Q: What does r2SCAN+rVV10 give for MgMnGa4Se8 (P-4)?
A: The avg. on-site spring constant k of Mg is 100 N/m, the avg. on-site spring constant k of Mn is 102 N/m, the avg. on-site spring constant k of Ga is 159 N/m and the avg. on-site spring constant k of Se is 130 N/m.

Task: estimate the r2SCAN result for CaRu3O12 (R3c).
Answer: first-neighbor distance r(Ru–O) 1.68 angstrom and first-neighbor distance r(Ca–O) 2.33 angstrom

Q: What does r2SCAN give for Sr2GaSbO6 (Fm-3m)?
A: The mean atoms-in-molecules (AIM) charge on Sr is 1.63 e, the mean atoms-in-molecules (AIM) charge on Ga is 2.08 e, the mean atoms-in-molecules (AIM) charge on Sb is 3.10 e and the mean atoms-in-molecules (AIM) charge on O is -1.41 e.

Q: What does r2SCAN give for Sc2Ti2N3 (C2/m)?
A: The maximum phonon energy is 77 meV.

Q: What does r2SCAN give for the (001) surface of La2O2(O2) (C2/m) (ending in O over La)?
A: The isotropic surface stress f (tensile positive) is 2.7 N/m.

Q: What does r2SCAN give for Sc2CoRhGa4 (Amm2)?
A: The mean Sc Bader volume is 11.3 Å3, the mean Co Bader volume is 16.1 Å3, the mean Rh Bader volume is 21.0 Å3 and the mean Ga Bader volume is 17.0 Å3.

Q: What does HSE06 give for B on Si's site in SiSe2 (P21/c) (site 4e at 0.16 0.15 0.28) (remark: further charges may be stable)?
A: The trap level Et − Ev (0/−1) is 0.75 eV and the trap depth Ec − Et (0/−1) is 2.33 eV.

Q: What does r2SCAN give for the N–Cu complex (N_O–Cu_i) in low quartz (SiO2) (remark: the host may rearrange around N_O–Cu_i(-2))?
A: The trap level Et − Ev (0/−2) is 5.89 eV.

Task: estimate the r2SCAN result for TiTaMo2 (Fm-3m).
Answer: mean atoms-in-molecules (AIM) charge on Ti 1.19 e, mean atoms-in-molecules (AIM) charge on Ta 0.32 e and mean atoms-in-molecules (AIM) charge on Mo -0.76 e

Q: What does r2SCAN give for ordered TiFeRhIn0.5Ga0.5 (P-4m2)?
A: The largest sphere-integrated spin magnetic moment is 2.55 μ_B, the average spin splitting within 1 eV below the valence band maximum is 0.110 eV, the average spin splitting in the lowest 1 eV of unoccupied states is 0.11 eV, the maximum current spin polarization is 39 % and the energy difference E_non-AM − EAM between the most stable non-altermagnetic and altermagnetic orders is 37 meV per magnetic atom.

Task: estimate the r2SCAN result for CaMg4Ge2 (P42/mnm).
Answer: real permittivity ε′ at 633 nm 7.9 and imaginary part of the dielectric constant at a wavelength of 633 nm 27

Q: What does Boltzmann equation in r2SCAN give for K2NaNi3H9 (R-3m)?
A: The off-diagonal share of the lattice thermal conductivity at 300 K from r2SCAN Boltzmann transport is 2.00 % and the average phonon broadening relative to mode frequency at 300 K from the BTE with the r2SCAN functional is 1.70 %.

Task: estimate the LDA+U result for SnVF5 (Immm) (AFM, alternating (110) planes) (remark: doubtful: it includes the strain energy of another functional's geometry).
Answer: ΔE with respect to the FM-initialized state -42.00 meV per V atom

Task: estimate the HSE06 result for PaTiBr6 (C2/m).
Answer: calculated direct gap Eg^dir 2.36 eV

Q: What does r2SCAN with spin–orbit coupling give for p-type transport in Rb2CdO2 (Pbcn) (remark: The holes are so heavy that they may hop rather than move in bands, which the calculation assumes)?
A: The thermoelectric power at 600 K and a carrier density of 1e+18 cm⁻³ is 833 μV/K, the thermoelectric power at 600 K and a carrier density of 1e+19 cm⁻³ is 634 μV/K, the thermoelectric power at 600 K and a carrier density of 1e+20 cm⁻³ is 436 μV/K and the thermoelectric power at 600 K and a carrier density of 1e+21 cm⁻³ is 239 μV/K.

Task: estimate the HSE06 result for Ce on the W site (CeW) in melt-quenched amorphous WO3 (arithmetic mean over sites) (remark: this method missed its lab check; a learned potential made the glass; often inside a band).
Answer: vertical defect level above Ev, charge state -2 to -3 4.17 eV and unrelaxed charge transition level, energy below E_CBM, -2 → -3 in the -2 geometry -0.36 eV